Computed values

Sr₄As₂ClBr in No. 2; HSE06; calculated lowest direct band-gap energy E_dir 1.288 eV; direction-averaged hole mass mh (harmonic mean) 0.369 mₑ
MgCdHg₂Se₄ in No. 156; PBEsol; lowest optical phonon frequency at Γ (imaginary shown as negative) 19.90 cm⁻¹; direction-averaged lattice contribution to the thermal conductivity at 300 K 1.380 W/m·K; lattice thermal conductivity perpendicular to the c axis at 300 K 1.648 W/m·K; κL,c(300 K) 0.846 W/m·K; Tr(κL)/3 at 300 K with zero isotopic mass variance 1.399 W/m·K
BaSrCd₂Cr₄O₁₆ in No. 115; r²SCAN+rVV10; average volume per atom 14.6 Å³ per atom
anti-Th3P4-type Pr₄As₃; r²SCAN+rVV10 (remark: metallic, and in good metals electrons carry most of the heat); Pugh ratio (K/G) 2.16; longitudinal sound velocity 4.13 km/s; sound velocity vT (shear mode) 2.21 km/s; average acoustic velocity 2.47 km/s; Debye temp. 246 K; minimal lattice thermal conductivity (k_min) 0.53 W/m·K